First-principles data

WIr2 (Cmcm) was studied in DFT (r2SCAN), where its ΔHf equals -0.31 eV atom⁻¹.